In₂GeSe (space group I4̄2d), B replacing Ge (B_Ge) / r2SCAN+rVV10 with HSE06 band edges / transition level ε(1-/0) measured from the VBM 0.04 eV / transition level ε(1-/0) measured down from the CBM 0.45 eV
Na₅InBr₆ (space group C2/m) / r2SCAN+rVV10 / energy separation between the two highest valence bands 1.71 eV
InSbS₄ (space group P2/m) / HSE06+D3(BJ) / calculated bandgap 1.18 eV
(0001) Ba₅Er₂Al₂ZrO₁₃ surface (space group P6₃/mmc), terminated by BaO over Al and, on the other side, terminated by Al over 3 O / DFT-r2SCAN / γ_avg 1.06 J/m2 / occupied surface-state energy relative to the VBM 0.63 eV / directionally averaged mean tensile surface stress f 0.1 N/m
KPbCo₂Br₈ (space group R3̄) / r2SCAN+U+rVV10 / minimum Co–Br interatomic distance 2.35 angstrom / minimum Pb–Br interatomic distance 2.93 angstrom / minimum K–Br interatomic distance 3.70 angstrom
Al₂TeSe₄ (space group I4/m) / DFT (LDA) / lowest zone-center optical phonon frequency (negative if imaginary) 95.11 cm⁻¹
sinhalite (MgAlBO₄), (110) surface plane, terminated by BO over 2 O and O, from the bulk band edges / DFT-r2SCAN / surface IP 8.08 eV
indium phosphate (space group I4̄) / DFT-PBEsol / lowest zone-center optical phonon frequency (negative if imaginary) 99.64 cm⁻¹
K₂SnAs₂ (space group Ibam) / DFT-PBEsol / lowest zone-center optical phonon frequency (negative if imaginary) 43.81 cm⁻¹
Ag₂As₂O₇ (space group C2/m) / DFT-r2SCAN / hole effective mass at 26° from the c* axis 1.4 m_e / effective mass of holes in the b direction 4.5 m_e / hole effective mass along [101̄] 16 m_e
SbIn₃Te₆ (space group P2₁/m) / DFT-r2SCAN / mean atomic volume 35.9 Å³ per atom
Nb₆WGa (space group Pm3̄) / DFT-r2SCAN / elastic constant C11 321 GPa / elastic constant C12 125 GPa / elastic constant C44 63.7 GPa
CaCo₄N₄ (space group I4/m), double counting: fixed, bands: r2scan, kelvin: 600 / r2SCAN+DMFT at 600 K with a fixed double counting / proportion of states on the magnetic ions at the poorer edge of the DMFT band gap, defined as 0 if the gap is absent or set by a broad band 0.00 %
Ti₆AuC₄ (space group Cmcm) / DFT-r2SCAN / real relative permittivity (n² − k²) at 633 nm 4.7 / imaginary relative permittivity (2nk) at 633 nm 15
ordered Cd₀.₈Zn₀.₂Se (space group R3m) / r2SCAN+rVV10 shifted to the HSE06 gap / calculated offset of the absorption onset above the band gap 0.05 eV / lowest photon energy with direct absorption coefficient α_dir ≥ 10 μm⁻¹ 2.99 eV / linear absorption coefficient (direct transitions, 589 nm) 5.0 per μm / theoretical maximum power conversion efficiency of a 0.5 μm thick solar cell from direct absorption 28.8 %
tungsten trioxide (space group Pnma) / DFT-r2SCAN (remark: no self-trapped carrier was found) / self-trapping energy of the electron polaron 0.00 eV
BaSbF (space group P21/m) / r2SCAN+rVV10 / minimum Ba–F interatomic distance 2.65 angstrom / shortest Sb–Sb bond length 2.95 angstrom
BaAg₂ZrBr₈ (space group P1̄) / r2SCAN+rVV10 / mean atomic volume 31.2 Å³ per atom
Fe4Nb2O9 (space group Cc) / r2SCAN+U / minimum Nb–O interatomic distance 1.88 angstrom / minimum Fe–O interatomic distance 1.99 angstrom
TaAu₃Zn₂ (space group P4/mmm), constrained to the TaCu₃Zn₂ lattice / vdW-DF-C09 / near-Fermi-level density of states (DOS, window half-width ≈ 0.2 eV) 0.329 states/eV per atom
ScGa₂CrSe₆ (space group R3̄m) / r2SCAN+rVV10 / magnetization M 0.27 μ_B/atom
NbWMo₃ (space group C2/m) / DFT-r2SCAN / spectral reflectance R(λ) at 450 nm 60 % / spectral reflectance R(λ) at 550 nm 58 % / spectral reflectance R(λ) at 633 nm 60 % / spectral reflectance R(λ) at 650 nm 61 %
Ta4Re3C4 (space group I4/mmm) / DFT-PBEsol / mean atomic volume 12.0 Å³ per atom
LaYZr₂O₇ (space group Imma), hole transport / r2SCAN + SOC / Seebeck coefficient α for a doping density of 1e+18/cm³ at 900 K 820 uV/K / Seebeck coefficient α for a doping density of 1e+19/cm³ at 900 K 621 uV/K / Seebeck coefficient α for a doping density of 1e+20/cm³ at 900 K 423 uV/K / Seebeck coefficient α for a doping density of 1e+21/cm³ at 900 K 224 uV/K
Ga4AlSb5 (space group I-4m2) / DFT-PBEsol / lowest zone-center optical phonon frequency (negative if imaginary) 43.51 cm⁻¹ / lattice thermal conductivity (κxx + κyy + κzz)/3 at room temperature 24.27 W/(m·K) / κ_lat ⊥ c at room temperature 26.66 W/(m·K) / average κL at room temperature (isotopically pure) 24.76 W/(m·K)
2H-aluminum phosphide / DFT-r2SCAN / density ρ 2.34 g/cc / atomization energy per atom 4.23 eV per atom [lab value: AlP (zincblende, F-43m): density = 2.401 g/cm³, cohesive energy = 198 kcal/mol]
Hf5NbC5 (space group C2/m) / DFT-r2SCAN / average Hf Bader charge 1.73 e / average Nb Bader charge 1.86 e / average C Bader charge -2.10 e
FrYSe₂ (space group R3̄m), -1.6% strain applied along the [112̄0] axis / PET-MAD-S 1.6 (machine-learned potential) / lowest zone-center optical phonon frequency (negative if imaginary) 37.35 cm⁻¹
ZnSnAs₂ (101)/ZnSnP₂ (101) junction, coincidence cell 3 / r2SCAN+rVV10 with HSE06 band edges (remark: not checked against measurements) / valence band offset Ev(ZnSnAs₂) − Ev(ZnSnP₂) 0.46 eV / conduction band offset Ec(ZnSnAs₂) − Ec(ZnSnP₂) -0.61 eV
Sm₅Ga₃ (space group P4/ncc) / DFT-r2SCAN / spectral reflectance R(λ) at 450 nm 42 % / spectral reflectance R(λ) at 550 nm 47 % / spectral reflectance R(λ) at 633 nm 60 % / spectral reflectance R(λ) at 650 nm 61 %
Tl₂Hg₃S₄ (space group C2/c) / r2SCAN+rVV10 / vibrational Helmholtz free energy at 50 K 21 meV per atom / vibrational Helmholtz free energy at 100 K 12 meV per atom / vibrational Helmholtz free energy at 200 K -20 meV per atom / vibrational Helmholtz free energy at 298 K -63 meV per atom / vibrational Helmholtz free energy at 600 K -239 meV per atom / vibrational Helmholtz free energy at 1000 K -531 meV per atom
Nb₂Fe (space group Cmmm), double counting: fixed, bands: pbesol, kelvin: 600 / PBEsol+DMFT at 600 K with a fixed double counting / proportion of states on the magnetic ions at the poorer edge of the DMFT band gap, defined as 0 if the gap is absent or set by a broad band 0.00 %